Calculated properties

crystal & space group & method & result \\
\hline
Li9Bi2Sb & Immm & DFT (PBEsol) & unit cell volume (Z = 2) 430.0 Å³; volume per atom 17.92 Å³ \\
LiZnI3 & C2221 & r²SCAN+rVV10 & unit cell volume 695.6 Å³; number of atoms in the cell 20 \\
Cu2Sn3 & P63/mmc & r2SCAN meta-GGA & unit cell volume (10 atoms) 206.5 Å³ \\
cesium arsenide (Cs3As) & Fm-3m & r2SCAN meta-GGA & unit cell volume 693.1 Å³; number of atoms in the cell 16 \\